Simulation summary

Zr2FeAl3 intermetallic (No. 194) by MACE-MPA-0 (machine-learned potential) (remark: not the ground state) -> unit cell volume 198.5 Å³, number of formula units Z 2
platinum nickel silicide PtNiSi (No. 194) by optB88-vdW (remark: doubtful: it relaxed to a cell whose proportions differ from the given one's by over 8%) -> unit cell volume (6 atoms) 78.78 Å³
CuGaAlO4 (P4122) by r2SCAN+U -> unit cell volume (28 atoms) 273.0 Å³
AuGa intermetallic (No. 62) by DFT (PBEsol) -> unit cell volume (8 atoms) 138.6 Å³, volume per atom 17.33 Å³
Mo2Al intermetallic (No. 164) by r2SCAN meta-GGA -> unit cell volume 45.96 Å³, number of formula units Z 1, volume per atom 15.32 Å³
BiSI (P3m1) by HSE06+D3 -> unit cell volume (Z = 1) 100.2 Å³, volume per atom 33.40 Å³
gallium niobium nitride GaNb3N6 (No. 36) by r2SCAN meta-GGA -> unit cell volume (Z = 4) 429.2 Å³
half-Heusler PtTiGe (No. 216) by DFT (PBEsol) -> unit cell volume 206.9 Å³, number of atoms in the cell 12, volume per atom 17.24 Å³
Ca2Ta2NiPd11 (I4/mmm) by r2SCAN meta-GGA -> unit cell volume 509.1 Å³, number of atoms in the cell 32, volume per atom 15.91 Å³
YNiIn intermetallic (No. 189) by r2SCAN meta-GGA -> unit cell volume (9 atoms) 180.1 Å³
AuGa24B7N32 (P1) by HSE06 hybrid DFT -> unit cell volume (64 atoms) 673.9 Å³, volume per atom 10.53 Å³
Sc5Ni4Ag (P4/mmm) by r2SCAN meta-GGA -> unit cell volume 164.3 Å³, number of atoms in the cell 10
VZrS3Se (No. 6) by r2SCAN+rVV10 -> unit cell volume 125.8 Å³, number of formula units Z 1, volume per atom 20.97 Å³
CrBaHO2 (No. 8) by r2SCAN meta-GGA -> unit cell volume 392.1 Å³, number of formula units Z 6
Ti3CoIr2 (Cmmm) by r2SCAN meta-GGA -> unit cell volume 345.6 Å³, number of atoms in the cell 24, volume per atom 14.40 Å³
Ti2CuAl3 intermetallic (No. 6) by DFT-LDA -> unit cell volume (6 atoms) 88.83 Å³, volume per atom 14.80 Å³
Nb3Ru4Cu intermetallic (No. 139) by r2SCAN meta-GGA -> unit cell volume 240.3 Å³, number of atoms in the cell 16
Ba2MnB2O6 (No. 12) by r2SCAN+U -> unit cell volume (22 atoms) 286.2 Å³
Cd12Hg2AgGdS16 (No. 121) by r2SCAN+rVV10 -> unit cell volume (Z = 2) 1622 Å³
strontium tantalum oxide SrTaO3 (No. 166) by r2SCAN meta-GGA -> unit cell volume (hexagonal axes, 15 atoms) 196.5 Å³
HfZrO4 (HZO) (No. 7) by DFT (PBE) -> unit cell volume 140.9 Å³, number of atoms in the cell 12
Li2ZrF6 (P-31m) by PET-MAD-S 1.6+D3(BJ) (machine-learned potential) -> unit cell volume (9 atoms) 97.14 Å³, volume per atom 10.79 Å³
Cd2Y2RbCsN4 (No. 16) by DFT (PBEsol) -> unit cell volume (10 atoms) 246.0 Å³, volume per atom 24.60 Å³
brookite (titanium dioxide) by GFN1-xTB (tight binding) -> unit cell volume 230.4 Å³, number of formula units Z 8